Rb3Ca2VMo2O12 (space group C2/c, monoclinic), temperature: 300, mass of: Rb, mass: 39.0; Boltzmann equation in the hybrid HSE06, with Rb's mass set to 39; share of the lattice thermal conductivity that is tunnelling between modes at 300 K by the Boltzmann equation in HSE06, with one element's mass changed 57.33 %; share of the heat-carrying phonons' scattering that is by four-phonon collisions at 300 K by the Boltzmann equation in HSE06, with one element's mass changed 29.7 %; free path beyond which half of the heat is carried at 300 K by the Boltzmann equation in HSE06, with one element's mass changed 12.0 nm; lattice thermal conductivity along a at 300 K by the Boltzmann equation in HSE06, with one element's mass changed 0.72 W/(m K); lattice thermal conductivity along b at 300 K by the Boltzmann equation in HSE06, with one element's mass changed 0.66 W/(m K); lattice thermal conductivity along c at 300 K by the Boltzmann equation in HSE06, with one element's mass changed 0.73 W/(m K)